DFT results

Formula, Symmetry, System, Functional, Remark, Result, expt.
BaCr2S4, Pmmn, -, r2SCAN meta-GGA, -, "calculated V(∂Eg^dir/∂V) 0.03 eV; volume dependence of the magnetic moment, ∂ln m/∂ln V 0.34; bulk modulus 61.9 GPa", -
intermetallic MgNi₄Sn, F-43m, -, r2SCAN meta-GGA, -, elastic constant C11 208 GPa; elastic constant C12 126 GPa; elastic constant C44 57.1 GPa, -
LaY₂Sb₃ (lanthanum yttrium antimonide), Immm, -, r2SCAN+rVV10, -, wavelength of the dip in reflectivity 450 nm; reflectivity at the dip 38 %, -
La₂CuPtO₆ (lanthanum copper platinum oxide), C2/m, -, r2SCAN meta-GGA, -, electron mass 2° off the c-axis 2.8 m_e; electron effective mass me* along the b direction 2.9 m_e, -
Sb₃Te₆Y, P2₁/m, -, strained cells' stresses (r2SCAN+rVV10), -, longitudinal modulus M passed to AMSET 45 GPa, -
WMoB (tungsten molybdenum boride), Fmmm, (100) surface plane, r2SCAN meta-GGA, -, surface energy per unit area 3.11 J/m^2, -
SrSc₂O₄ (strontium scandium oxide), Pnma, free holes, r2SCAN+SOC, -, absolute Seebeck coefficient S(T = 900 K) at doping level N = 1e+18 cm⁻³ 806 μV/K; absolute Seebeck coefficient S(T = 900 K) at doping level N = 1e+19 cm⁻³ 608 μV/K; absolute Seebeck coefficient S(T = 900 K) at doping level N = 1e+20 cm⁻³ 410 μV/K; absolute Seebeck coefficient S(T = 900 K) at doping level N = 1e+21 cm⁻³ 216 μV/K, -
CdSiP2, Pna21, -, sX-LDA, -, calculated band gap 1.95 eV, "CdSiP2 (chalcopyrite, I-42d): band gap 2.2 eV (0 K)"
MgPtAg, C2/m, -, r2SCAN meta-GGA, -, optical reflectivity R at 450 nm 55 %; optical reflectivity R at 550 nm 65 %; optical reflectivity R at 633 nm 67 %; optical reflectivity R at 650 nm 67 %, -
S₂Se₂TaW, P3m1, "biaxially strained by +3% in the (0001) plane, cell otherwise fixed", r2SCAN+D3(BJ), -, lowest optical phonon frequency at Γ (imaginary shown as negative) 18.77 cm^-1, -
intermetallic ScMg₂Cu, I4/mmm, -, r2SCAN meta-GGA, -, shear modulus G 31.7 GPa; modulus of elasticity 80.3 GPa; transverse contraction ratio 0.27; calculated density 3.34 g/cc; bulk modulus 57.4 GPa; universal elastic anisotropy index 1.3, -
ordered Hf₀.₅Zr₀.₅O₂, Pc, "W_Hf–Hᵢ complex, atomically ordered alloy", r2SCAN meta-GGA, some electrons of W_Hf–H_i(-5) may be the host's own; W_Hf–H_i(-5) may not be converged; the host may rearrange around W_Hf–H_i(-5), metastable transition level (4-/5-) above Ev 4.24 eV, -
"F-43m CdSe(100) on F-43m AlSb(100), fit 2", -, -, r2SCAN+rVV10, -, min. cross-interface atomic distance 2.52 Å, -
Cu₂S₃Si, Cmc2₁, uniaxial strain ∥ [100]: -2%, DFT (PBEsol), -, lowest optical phonon frequency at Γ (imaginary shown as negative) 68.58 cm^-1; average ε∞ 9.178; static refractive index n(0) averaged over directions 3.030, -
FLaS, Pnma, -, r2SCAN meta-GGA, -, Vzz at the La nucleus -3.44 ×10²¹ V/m²; asymmetry parameter of the electric field gradient at La 0.24; size of the La NMR quadrupolar coupling CQ 17.1 MHz; highest-frequency La NQR line 3.65 MHz; Vzz at the S nucleus -1.02 ×10²¹ V/m²; asymmetry parameter of the electric field gradient at S 0.92, -
ordered In₀.₂₅Al₀.₇₅S, P6₃mc, +2% (0001) biaxial strain, N12-SX, -, calculated band gap 2.16 eV, -
GeSi₄Sn, P3m1, 2 GPa, r2SCAN meta-GGA, -, length of lattice vector a 3.969 Å; c-axis lattice parameter 9.773 Å; calculated density 3.782 g/cc; average nearest-neighbor distance 2.393 Å; shortest Ge nearest-neighbour distance 2.394 Å; distance from germanium to the furthest atom in its first coordination sphere 2.417 Å, -
amorphous LaAlO3, -, "Y on La's site, mean over sites", HSE06 hybrid DFT, this method missed its lab check; a learned potential made the glass; only 2 of 6 sites gave a value, "vertical defect level above Ev, charge state +1 to 0 1.95 eV; vertical trap depth below the conduction band edge for q = +1 → 0 3.34 eV", -
R-3m LiPb(10-11) on C2/m As2Te3(201), -, -, r2SCAN+rVV10 with HSE06 band edges, this method failed a lab check: a barrier's change between two metals on one substrate, Schottky barrier Φn -0.09 eV; Schottky barrier Φp 0.76 eV, -
BaCdSb₂ (barium cadmium antimonide), I4/mmm, -, r2SCAN+rVV10, -, Ba 5p orbital occupancy per atom 6.0; centre of gravity of the occupied Ba 5p states with respect to the Fermi energy -13.58 eV; Cd 4d orbital occupancy per atom 10; centre of gravity of the occupied Cd 4d states with respect to the Fermi energy -9.39 eV; Sb 5s orbital occupancy per atom 1.8; centre of gravity of the occupied Sb 5s states with respect to the Fermi energy -8.94 eV, -
HgGaSbTe, R3m, -, r2SCAN meta-GGA, -, calculated density 6.76 g/cc; decomposition energy ΔEd (compound minus competing phases) 12 meV atom⁻¹; E_coh per atom 2.24 eV per atom, -
CaMgNiF₆ (calcium magnesium nickel fluoride), P-31c, -, r2SCAN+U shifted to the HSE06 gap, -, real part of the refractive index at 589 nm with the electric field perpendicular to c 1.45; refractive index nc at 589 nm 1.44, -
Fr₄AgBr₃ (francium silver bromide), Cmmm, -, DFT (PBEsol), -, V/N 50.1 Å^3/atom, -
ordered Cd₀.₂Mg₀.₈O, I-4m2, under +6.75% shear between [001] and [100], DFT (PBEsol), -, lowest optical phonon frequency at Γ (imaginary shown as negative) 78.22 cm^-1; average ε∞ 3.627; static refractive index n(0) averaged over directions 1.905, -